the hafnium titanium niobium nitride Hf2TiNbN4 [I-4m2] was studied in DFT-PBEsol, where its bulk modulus K equals 295 GPa.
When SnAs (Fm-3m) is measured, the resistivity is 50 μΩ cm (298 K). the tin arsenide SnAs [I4mm] was studied in DFT-r2SCAN, where its resistivity ρ at 300 K equals 10.1 micro-ohm cm.
antifluorite Li2S [Fm-3m] (at 6 GPa) was studied in DFT-HSE06, where its computed lowest direct bandgap equals 6.101 eV.
Within DFT-PBEsol, AlBPSb [P3m1] is found to have a frequency of the lowest Γ-point optical mode (negative values denote imaginary frequencies) of 84.32 cm⁻¹.
Within PBEsol, at 300 K with vibrations, intermetallic TbAl4 [Imma] is found to have a vibrationally corrected PBEsol equilibrium volume at room temperature of 18.90 Å^3/atom.
An atomically thin sheet of Ge2SSe [Pmc21] (3-layer slab) was studied in DFT-r2SCAN (remark: doubtful: it includes the strain energy of another functional's geometry), where its cleavage energy equals 0.24 J m⁻².
intermetallic KCaBi [P4/nmm] was studied in DFT-HSE06, where its computed electronic band gap equals 1.48 eV.
Within DFT-PBE, CaMg(TeO3)2 [P3m1] is found to have an enthalpy of formation of -1.80 eV/atom.
La2PCl2 [R-3m] was studied in r2SCAN+rVV10, where its exfoliation energy (E_exf) equals 12.8 meV/Å².
Experimentally, FeS2 (Pnnm) has a density of 4.87 g/cm³ (orthorhombic) and a cohesive energy of 3.92 eV per atom (marcasite). marcasite FeS2 [Pnnm] was studied in DFT-r2SCAN, where its density equals 4.93 g cm⁻³, its energy relative to competing phases equals -94 meV per atom and its cohesive energy Ec equals 4.04 eV/atom.
Within DFT-HSE06, cubic BaCl2 [Fm-3m] is found to have a computed lowest direct bandgap of 7.005 eV.
the zirconium platinum silicide ZrPtSi [Pnma] was studied in DFT-PBEsol, where its bulk modulus K equals 200 GPa.
the barium magnesium cadmium arsenide BaMgCdAs2 [I-4m2] was studied in DFT-HSE06, where its computed electronic band gap equals 0.88 eV.
Within DFT-PBEsol, the potassium aluminum niobium oxide K2AlNbO5 [P-6m2] is found to have a density of 3.34 g cm⁻³.
In the lab, PtS (P42/mmc) shows an optical gap of 0.8 eV (300 K, direct). Within DFT-PBEsol, the platinum sulfide PtS [P42/mmc] is found to have a computed lowest direct bandgap of 0.521 eV.
Within r2SCAN+D3(BJ), an atomically thin sheet of hafnium zirconium selenide HfZr2Se6 [R-3] (1 layer thick) is found to have a cleavage energy of 0.34 J m⁻².